Computed values

[r2SCAN] Ag7Sr2 [#166]: avg. Bader charge (Sr) = 1.37 e, avg. Bader charge (Ag) = -0.39 e
[r2SCAN+rVV10] Br2S2V [#2]: avg. Bader charge (V) = 1.56 e, avg. Bader charge (S) = -0.27 e, avg. Bader charge (Br) = -0.50 e
[r2SCAN] Ba2In15Bi2 [R-3m]: avg. Bader charge (Ba) = 1.27 e, avg. Bader charge (In) = -0.12 e, avg. Bader charge (Bi) = -0.33 e
[r2SCAN+rVV10] Sb2SnY4 [#122]: avg. Bader charge (Y) = 1.51 e, avg. Bader charge (Sn) = -2.12 e, avg. Bader charge (Sb) = -1.96 e
[r2SCAN+rVV10] silver antimony selenide [#62]: avg. Bader charge (Ag) = 0.35 e, avg. Bader charge (Sb) = 0.97 e, avg. Bader charge (Se) = -0.66 e
[r2SCAN] FrCm(SO4)2 [P-3]: avg. Bader charge (Fr) = 0.95 e, mean net atomic charge of curium from Bader analysis = 2.32 e, avg. Bader charge (S) = 4.10 e, avg. Bader charge (O) = -1.43 e
[r2SCAN] La2PdGa3Ge4 [P-4m2]: avg. Bader charge (La) = 1.56 e, avg. Bader charge (Pd) = -0.74 e, avg. Bader charge (Ga) = -0.03 e, avg. Bader charge (Ge) = -0.57 e
[r2SCAN] AlCu3Sc2 [#194]: avg. Bader charge (Sc) = 1.49 e, avg. Bader charge (Cu) = -1.18 e, avg. Bader charge (Al) = 0.57 e
[r2SCAN+rVV10] Cl5P4S5Ta [#2]: avg. Bader charge (Ta) = 2.56 e, avg. Bader charge (P) = 0.82 e, avg. Bader charge (S) = -0.62 e, avg. Bader charge (Cl) = -0.55 e
[r2SCAN+rVV10] As4BrCsO6 [#191]: avg. Bader charge (Cs) = 0.91 e, avg. Bader charge (As) = 1.76 e, avg. Bader charge (O) = -1.21 e, avg. Bader charge (Br) = -0.70 e
[r2SCAN] CdPd2Sc [#225]: avg. Bader charge (Sc) = 1.66 e, avg. Bader charge (Pd) = -0.91 e, avg. Bader charge (Cd) = 0.17 e
[r2SCAN+rVV10] Cl6H16N5O3Rh [#155]: avg. Bader charge (Rh) = 1.02 e, avg. Bader charge (O) = -0.59 e, avg. Bader charge (N) = -0.75 e, avg. Bader charge (H) = 0.50 e, avg. Bader charge (Cl) = -0.58 e
[r2SCAN] SmFeSi [P4/nmm]: avg. Bader charge (Sm) = 1.31 e, avg. Bader charge (Fe) = -0.14 e, avg. Bader charge (Si) = -1.18 e
[r2SCAN] AlB2-type MgB2 [P6/mmm]: avg. Bader charge (Mg) = 1.67 e, avg. Bader charge (B) = -0.84 e
[r2SCAN] MnNb3Ta4 [#123]: avg. Bader charge (Ta) = 0.10 e, avg. Bader charge (Nb) = 0.10 e, avg. Bader charge (Mn) = -0.68 e
[r2SCAN+U+rVV10] AgBr6KMn [#149]: avg. Bader charge (K) = 0.85 e, avg. Bader charge (Ag) = 0.73 e, avg. Bader charge (Mn) = 1.38 e, avg. Bader charge (Br) = -0.50 e
[r2SCAN] CrO12TeW2 [#1]: avg. Bader charge (Cr) = 2.28 e, avg. Bader charge (W) = 3.15 e, avg. Bader charge (Te) = 3.61 e, avg. Bader charge (O) = -1.02 e
[r2SCAN] Li2SrGeSe4 [I-42m]: avg. Bader charge (Li) = 0.89 e, avg. Bader charge (Sr) = 1.56 e, avg. Bader charge (Ge) = 1.07 e, avg. Bader charge (Se) = -1.10 e
[r2SCAN] MnNiRh2 [P4/mmm]: avg. Bader charge (Mn) = 0.87 e, avg. Bader charge (Ni) = 0.02 e, avg. Bader charge (Rh) = -0.45 e
[r2SCAN] Al6N30O2Si18Y [#1]: avg. Bader charge (Y) = 2.10 e, avg. Bader charge (Al) = 2.52 e, avg. Bader charge (Si) = 3.19 e, avg. Bader charge (O) = -1.73 e, avg. Bader charge (N) = -2.37 e
[r2SCAN] ErNa3Nd2S6 [#12]: avg. Bader charge (Na) = 0.87 e, avg. Bader charge (Nd) = 1.96 e, avg. Bader charge (Er) = 1.98 e, avg. Bader charge (S) = -1.42 e
[r2SCAN] Mn3Fe3Ge2 [P-6m2]: avg. Bader charge (Mn) = 0.35 e, avg. Bader charge (Fe) = 0.09 e, avg. Bader charge (Ge) = -0.67 e
[r2SCAN] O6PaRb6 [#148]: avg. Bader charge (Rb) = 0.81 e, avg. Bader charge (Pa) = 2.85 e, avg. Bader charge (O) = -1.29 e
[r2SCAN] CuNiSe2 [#7]: avg. Bader charge (Cu) = 0.48 e, avg. Bader charge (Ni) = 0.46 e, avg. Bader charge (Se) = -0.47 e